Calculated properties

Ti6Ga2N (space group P-3m1, trigonal) by PET-OMat-S (machine-learned potential) -> unit cell volume (9 atoms) 134.1 Å³, volume per atom 14.90 Å³
RaNbO3 (space group P63/mmc, hexagonal) by r2SCAN+rVV10 -> unit-cell volume (Z = 4) 298.6 Å³
BeGa2GeN4 (space group I-4, tetragonal) by r2SCAN+rVV10 -> unit cell volume (16 atoms) 163.0 Å³, volume per atom 10.19 Å³
CaMg3Cu (space group Cmmm, orthorhombic) by DFT-r2SCAN -> volume of the conventional unit cell (20 atoms) 457.0 Å³, volume per atom 22.85 Å³